Simulation summary

Calculations on indium sulfide (In2S3) (No. 148) with r²SCAN yield an elastic constant (C15) of 2.7 GPa.

With r2SCAN+rVV10, we obtain for AgAu2SiTe4 (No. 121) an interband ε2 (0.5 eV) of 15, an interband ε2 (0.75 eV) of 14, an interband ε2 (1 eV) of 6.5, an interband ε2 (1.25 eV) of 3.6, an interband ε2 (1.5 eV) of 4.6 and an interband ε2 (2 eV) of 6.0.

With r²SCAN, we obtain for iridium monoboride (IrB) (No. 187) an electrons per atom (filled shells, Ir 5d) of 7.8, a band centre from the Fermi level (filled shells, Ir 5d) of -4.47 eV, an electrons per atom (filled shells, B 2p) of 2.4 and a band centre from the Fermi level (filled shells, B 2p) of -5.47 eV.

With r2SCAN+rVV10, we obtain for SrCoSb2 (P21/m) a sizes of spin moments (with spin-orbit coupling, Co) of 1.56 μB.

With r2SCAN+rVV10, we obtain for I-42d AgAlSe2(101) on I-42d CuAlTe2(110) a work of separation of 0.362 J/m², a shortest distance across of 2.42 Å and an interface dipole of 0.118 eV.

With Boltzmann equation in the hybrid HSE06, we obtain for Ca2BN (No. 14) (temperature: 300) (remark: without scattering by electrons; metallic, and in good metals electrons carry most of the heat; the lattice part leaves out scattering by electrons, so may be too high) a mean lattice thermal conductivity in HSE06 at 300 K of 5.9 W/(m K), a lattice thermal conductivity in its worst direction at 300 K by the Boltzmann equation in HSE06 of 4.11 W/(m K) and a ratio of the best direction's lattice thermal conductivity to the worst's at 300 K by the Boltzmann equation in HSE06 of 2.17.

With r2SCAN with HSE06 band edges, we obtain for an Al antisite on the Si site (Al_Si) in alpha-Al4SiC4 (growth conditions most conducive to defect formation) a formation energy with Fermi level at valence band top (charge 0) of 0.91 eV and a formation energy with Fermi level at valence band top (charge -1) of 1.00 eV.

With r2SCAN+rVV10, we obtain for Ba2LaAlTe5 (No. 36) an elastic constant (C44) of 10.9 GPa, an elastic constant (C55) of 29.8 GPa and an elastic constant (C66) of 18.3 GPa.